Calculated properties

compound & space group & system & theory & remark & result \\
\hline
monoclinic hafnium oxide & - & Lu–N complex ($\mathrm{Lu_{Hf}}$–$\mathrm{N_{O}}$) & r²SCAN & the host may rearrange around Lu_Hf–N_O(+3) & pair binding energy (positive = bound) for $\mathrm{Lu_{Hf}}^{-}$ + $\mathrm{N_{O}}^{4+}$ ⇌ ($\mathrm{Lu_{Hf}}$–$\mathrm{N_{O}}$)$^{3+}$ 1.19 eV \\
4H-silicon carbide & - & As–Be complex ($\mathrm{As_{Si}}$–$\mathrm{Be_{Si}}$) & HSE & - & pair binding energy (positive = bound) for p-type limit, E$_{F}$ = E$_{v}$ 0.21 eV; pair binding energy (positive = bound) for E$_{F}$ = E$_{v}$ + E$_{g}$/2 0.98 eV; pair binding energy (positive = bound) for n-type limit, E$_{F}$ = E$_{c}$ 0.98 eV; pair binding energy (positive = bound) for neutral defects 3.35 eV \\
zinc blende SiGe & - & P–P complex ($\mathrm{P_{Ge}}$–$\mathrm{P_{Si}}$), ordered alloy structure & HSE & P_Ge–P_Si can rearrange into a lower defect; P_Si(+1) can rearrange into a lower defect & pair binding energy (positive = bound) for E$_{F}$ = E$_{v}$ + E$_{g}$/2 -0.54 eV; pair binding energy (positive = bound) for n-type limit, E$_{F}$ = E$_{c}$ 0.56 eV; pair binding energy (positive = bound) for neutral defects 0.56 eV \\
GaN (gallium nitride) & - & Fe–Sn complex ($\mathrm{Fe_{Ga}}$–$\mathrm{Sn_{Ga}}$) & HSE & - & pair binding energy (positive = bound) for $\mathrm{Fe_{Ga}}^{0}$ + $\mathrm{Sn_{Ga}}^{+}$ ⇌ ($\mathrm{Fe_{Ga}}$–$\mathrm{Sn_{Ga}}$)$^{+}$ 0.01 eV; pair binding energy (positive = bound) for $\mathrm{Fe_{Ga}}^{-}$ + $\mathrm{Sn_{Ga}}^{+}$ ⇌ ($\mathrm{Fe_{Ga}}$–$\mathrm{Sn_{Ga}}$)$^{0}$ 0.52 eV \\
diamond-cubic Ge & Fd-3m & C on Ge's site next to Sb on Ge's site & HSE & - & pair binding energy (positive = bound) for $\mathrm{C_{Ge}}^{0}$ + $\mathrm{Sb_{Ge}}^{+}$ ⇌ ($\mathrm{C_{Ge}}$–$\mathrm{Sb_{Ge}}$)$^{+}$ -0.02 eV \\
β-silicon nitride & P6$_{3}$/m & P–Ti complex ($\mathrm{P_{Si}}$–$\mathrm{Ti_{Si}}$) & HSE & - & pair binding energy (positive = bound) for $\mathrm{P_{Si}}^{+}$ + $\mathrm{Ti_{Si}}^{0}$ ⇌ ($\mathrm{P_{Si}}$–$\mathrm{Ti_{Si}}$)$^{+}$ 0.18 eV; pair binding energy (positive = bound) for $\mathrm{P_{Si}}^{+}$ + $\mathrm{Ti_{Si}}^{-}$ ⇌ ($\mathrm{P_{Si}}$–$\mathrm{Ti_{Si}}$)$^{0}$ 0.94 eV; pair binding energy (positive = bound) for $\mathrm{P_{Si}}^{-}$ + $\mathrm{Ti_{Si}}^{-}$ ⇌ ($\mathrm{P_{Si}}$–$\mathrm{Ti_{Si}}$)$^{2-}$ 0.20 eV \\
theta-alumina & - & Mg–N complex ($\mathrm{Mg_{Al}}$–$\mathrm{N_{O}}$) & r²SCAN & Mg_Al–N_O(+3) has rearranged away from the named sites; the host may rearrange around Mg_Al–N_O(+3) & pair binding energy (positive = bound) for $\mathrm{Mg_{Al}}^{0}$ + $\mathrm{N_{O}}^{3+}$ ⇌ ($\mathrm{Mg_{Al}}$–$\mathrm{N_{O}}$)$^{3+}$ 1.01 eV \\
quartz (silica) & P3$_{2}$21 & C–P complex ($\mathrm{C_{Si}}$–$\mathrm{P_{Si}}$) & r²SCAN & - & pair binding energy (positive = bound) for $\mathrm{C_{Si}}^{0}$ + $\mathrm{P_{Si}}^{+}$ ⇌ ($\mathrm{C_{Si}}$–$\mathrm{P_{Si}}$)$^{+}$ 0.51 eV \\